compound & symmetry & experimental value & theory & result \\
\hline
monoclinic FeNbO₄ & C2/m & - & r2SCAN+U+rVV10 & density ρ 4.63 g/cm³; decomposition energy ΔEd (compound minus competing phases) 22 meV atom⁻¹ \\
KBiO2 & C2/c & - & hybrid DFT (HSE06) & calculated smallest direct gap 2.87 eV; density ρ 5.90 g/cm³; decomposition energy ΔEd (compound minus competing phases) -37 meV atom⁻¹ \\
orthorhombic LuAu & Cmcm & LuAu (CsCl type, Pm-3m): band gap 0 eV (a metal, no gap) & DFT (r2SCAN) & calculated band gap 0.00 eV \\
UH2(BH4) & P-3m1 & - & DFT (PBE) & maximum local magnetic moment 2.05 Bohr magnetons; μ0M 0.46 T; unsigned degree of spin polarisation at EF 100 %; energy gain of the FM state over the most stable alternative spin configuration 0.0 meV per magnetic atom \\